{"formula": "BaEr2CuO5", "sg": "Pnma", "xc": "DFT-PBE", "remark": "4f levels left out", "computed band-gap energy [eV]": 0.84}